{"formula": "NaPaTe2 (sodium protactinium telluride)", "sg": "No. 166", "xc": "r2SCAN+rVV10", "magnetic moment [μB per formula unit]": 0.00}